According to DFT-r2SCAN, PuSeF [P21/m] has a 6d-projected electron count per Pu site in the occupied bands of 1.3, a centroid of the occupied Pu 6d PDOS (E_VBM = 0) of -3.79 eV, a 5f-projected electron count per Pu site in the occupied bands of 5.3, a centroid of the occupied Pu 5f PDOS (E_VBM = 0) of -0.99 eV, a 4p-projected electron count per Se site in the occupied bands of 4.5 and a centroid of the occupied Se 4p PDOS (E_VBM = 0) of -2.61 eV.
According to DFT-r2SCAN, Zr2Pd3 [I4/mmm] has a 4d-projected electron count per Zr site in the occupied bands of 2.9, a normalized first moment of the occupied Zr 4d projected density of states about E_F of -2.69 eV, a 4d-projected electron count per Pd site in the occupied bands of 9.2 and a normalized first moment of the occupied Pd 4d projected density of states about E_F of -3.66 eV.